Formula  Symmetry  System  Functional  κL in the highest-conductivity direction (BTE, PBEsol, 300 K) [W/(m K)]  Average lattice thermal conductivity of the isotopically pure crystal at 300 K (BTE, PBEsol) [W/(m K)]  4ph share of the total scattering rate of heat-carrying phonons in a PBEsol phonon BTE calculation at 300 K [%]  PBEsol BTE phonon MFP at 50% thermal conductivity accumulation at 300 K [nm]  PBEsol lattice thermal conductivity κa at T = 300 K from the Peierls–Boltzmann equation [W/(m K)]  Lattice thermal conductivity along the b axis at 300 K from the Boltzmann transport equation with PBEsol [W/(m K)]
ordered In0.5Al0.5Sb  P-4m2, No. 115  temperature: 300  DFT (PBEsol)  13.93  13.22  19.6  304.9  13.93  13.93